Simulation summary

| Crystal | Symmetry | Case | Method | Third-order force as a percentage of the second-order force for classical thermal displacements | 100 × τ_4ph⁻¹/τ_total⁻¹ for heat-carrying modes | Percent of lattice heat conduction due to interband phonon tunneling |
|---|---|---|---|---|---|---|
| monoclinic BiScO4 | P2/c | for T = 300 K | r2SCAN | 15 | 3 | 3 |
| half-Heusler ScPtSb | F-43m | at 300 K | r2SCAN | 16 | 4 | 1 |